First-principles data

TlSn2Br5 (#140) by r2SCAN+rVV10 -> electron mass in the lightest direction 0.31 mₑ, density-of-states mass of the electrons 1.23 mₑ, electrons' distance to the next band at their edge 0.78 eV, electrons' least distance to the next band, among the states near their edge 0.45 eV, distance from the electrons' edge to the other spin's 0.00 eV, hole mass in the lightest direction 1.48 mₑ